First-principles data

At the r2SCAN meta-GGA level, Cr1 Li2 Mn1 Se4 in P2/m, No. 10 shows a magnetic moment at the Mn site of 3.99 Bohr magnetons and a magnetic moment at the Cr site of 2.93 Bohr magnetons.